| compound | symmetry | case | functional | electronic heat capacity coefficient γ [mJ/(mol K²)] |
|---|---|---|---|---|
| Ni2HfTe3 | No. 12 | - | PBEsol+DMFT | 17.724 |
| Lu2Pd2PBiO2 | No. 99 | - | PBEsol+DMFT | 13.048 |
| NiVSi | No. 62 | uniaxial strain ε = -1.2% along [001] | PBEsol+DMFT | 8.139 |
| NiLaCa2Sr | No. 123 | (100)-plane biaxial strain: -1.5% | PBEsol+DMFT | 7.335 |